When Rb$_{2}$HgO$_{2}$ (Fmmm) is calculated with GGA-PBEsol, the unit cell volume (Z = 4) is 481.9 Å³ and the volume per atom is 24.10 Å³.
When Bi2Te3-type In$_{2}$Te$_{3}$ is calculated with LDA, the unit cell volume (hexagonal axes) is 440.1 Å³ and the number of atoms in the cell is 15.
When HoCo2NiB2 (Cmmm) is calculated with r²SCAN, the unit cell volume (Z = 2) is 128.6 Å³.
When Zr2AgNi3In2 (P-4m2) is calculated with HSE06, the unit cell volume is 131.1 Å³ and the number of atoms in the cell is 8.
When Hf$_{5}$Pd$_{3}$ (P4/mmm) is calculated with r²SCAN, the unit cell volume (Z = 1) is 152.7 Å³.
When InSbSe3 (Cmc21) is calculated with rVV10, the unit cell volume is 558.2 Å³, the number of atoms in the cell is 20 and the volume per atom is 27.91 Å³.
We ran r²SCAN on thortveitite-type Sc$_{2}$Ge$_{2}$O$_{7}$ (C2/m) and found that its unit cell volume (Z = 2) is 274.3 Å³.
We ran GGA-PBEsol on Ca$_{5}$Pt$_{2}$ (C2/c) and found that its unit cell volume (Z = 4) is 783.9 Å³.
We ran r²SCAN on Zr$_{4}$AlC$_{3}$ (P6$_{3}$/mmc) and found that its unit cell volume (16 atoms) is 244.5 Å³.
We ran HSE06 on LiGe$_{2}$S (P$\bar{3}$m1) and found that its unit cell volume (8 atoms) is 165.9 Å³ and its volume per atom is 20.74 Å³.
When LaZnInSe$_{3}$ (P2$_{1}$/m) is calculated with r2SCAN+rVV10, the unit cell volume (Z = 2) is 324.4 Å³.
We ran MACE-MPA-0 (machine-learned potential) on cubic pyrochlore Cd$_{2}$Re$_{2}$O$_{7}$ and found that its unit cell volume (88 atoms) is 1112 Å³.
When HfTaN2 (P-6m2) is calculated with GGA-PBE, the unit cell volume is 44.68 Å³ and the number of formula units Z is 1.
We ran GGA-PBEsol on TlYS$_{2}$ (R$\bar{3}$m) and found that its unit cell volume (hexagonal axes) is 300.5 Å³, its number of atoms in the cell is 12 and its volume per atom is 25.04 Å³.
When RbAuPo (P6$_{3}$/mmc) is calculated with r2SCANh, the unit cell volume is 217.0 Å³ and the number of formula units Z is 2.
We ran r²SCAN on NiZrO$_{3}$ (R$\bar{3}$) and found that its unit cell volume (hexagonal axes, Z = 6) is 340.5 Å³ and its volume per atom is 11.35 Å³.
When AgCdI$_{3}$ (R$\bar{3}$) is calculated with HSE06, the unit cell volume (hexagonal axes) is 1160 Å³ and the number of formula units Z is 6.
We ran rev-vdW-DF2 on TiP-type HfAs (P6$_{3}$/mmc) and found that its unit cell volume (8 atoms) is 157.3 Å³ and its volume per atom is 19.66 Å³.
When Ni5In (P-62m) is calculated with GGA-PBEsol, the unit cell volume (6 atoms) is 70.89 Å³ and the volume per atom is 11.81 Å³.
When C16H14O5 (P21) is calculated with r2SCAN+rVV10, the unit cell volume is 680.4 Å³ and the number of atoms in the cell is 70.
We ran r2SCAN+rVV10 on Cs$_{6}$Ta$_{5}$Nb(O$_{2}$)F$_{34}$ (P1) and found that its unit cell volume is 833.8 Å³ and its number of formula units Z is 1.
We ran r²SCAN on NaPt3Si2 (Imm2) and found that its unit cell volume (24 atoms) is 396.7 Å³ and its volume per atom is 16.53 Å³.
When ErSi2 (P6/mmm) is calculated with vdW-DF2, the unit cell volume is 60.45 Å³ and the number of atoms in the cell is 3.
We ran r²SCAN on YbIr$_{3}$B$_{2}$ (P6/mmm) and found that its unit cell volume (6 atoms) is 79.38 Å³ and its volume per atom is 13.23 Å³.
We ran r²SCAN on Nd$_{2}$O$_{2}$(O$_{2}$) (C2/m) and found that its unit cell volume is 175.0 Å³ and its number of atoms in the cell is 12.
We ran SevenNet-l3i5 (machine-learned potential) on rock-salt SrO (Fm$\bar{3}$m) and found that its unit cell volume is 141.1 Å³ and its number of formula units Z is 4.
We ran r2SCAN+rVV10 on InAl$_{3}$Bi$_{4}$ (P$\bar{4}$3m) and found that its unit cell volume is 266.2 Å³, its number of formula units Z is 1 and its volume per atom is 33.27 Å³.
We ran GGA-PBEsol on rock-salt HfN (Fm$\bar{3}$m) and found that its unit cell volume is 91.53 Å³ and its number of atoms in the cell is 8.
We ran r²SCAN on stannite Ag$_{2}$ZnSiSe$_{4}$ (I$\bar{4}$2m) and found that its unit cell volume (16 atoms) is 386.4 Å³.
When Ba$_{3}$CaLa$_{8}$Se$_{16}$ (P$\bar{4}$) is calculated with r2SCAN+rVV10, the unit cell volume is 778.4 Å³, the number of atoms in the cell is 28 and the volume per atom is 27.80 Å³.
We ran r2SCAN+rVV10 on Mo2C8O2NCl4 (P2/m) and found that its unit cell volume (Z = 2) is 477.0 Å³.
When Mo$_{4}$Se$_{3}$ (R$\bar{3}$m) is calculated with r²SCAN, the unit cell volume (hexagonal axes, 21 atoms) is 372.3 Å³ and the volume per atom is 17.73 Å³.